First-principles data

According to r²SCAN, Mg5BaSi2 [Immm] has a states at the Fermi level per eV per atom of its element (Ba 5d) of 0.43 and a states at the Fermi level per eV per atom of its element (Si 3p) of 0.24.

According to r²SCAN, the dilute limit of Ni doping in PdTa [P4/nmm] (remark: it replaces Pd; with a chemical potential of -0.69 eV for the replaced atom) has a heat of solution from its element of -0.29 eV.

At the r2SCAN+rVV10 level, CuNaTeSe3 [P2_1/m] shows an absorption of a small sphere in water (400 to 700 nm) of 10 μm²/μm³ and an absorption of a small sphere in water (700 to 1350 nm) of 2.3 μm²/μm³.

According to r2SCAN+rVV10 with HSE06 band edges, cubic MgTe2(100) on a cubic PbSe(100) substrate has a valence offset (film less substrate) of -0.807 eV.

According to r2SCAN+rVV10, alpha-stannous sulfide has a field gradient Vzz (Sn) of -12.1 ×10²¹ V/m², a field gradient's asymmetry (Sn) of 0.32, a field gradient Vzz (S) of -3.78 ×10²¹ V/m², a field gradient's asymmetry (S) of 0.23, a quadrupole coupling size (S) of 6.34 MHz and a highest NQR line (S) of 3.19 MHz.

At the the RPA on formation and cohesion (on r2SCAN's orbitals) level, AlIr3Mn2 [Cmmm] (remark: from α-Mn) shows a formation energy by the RPA of -0.58 eV per atom.

At the r²SCAN level, Ga3Rh4Mn [R-3m] shows a field gradient Vzz (Mn) of 0.02 ×10²¹ V/m².

At the r2SCAN+U+rVV10 shifted to the HSE06 gap level, Rb2WOCl5 [I4mm] shows a refractive index at 589 nm (across c) of 1.92 and a refractive index at 589 nm (along c) of 1.95.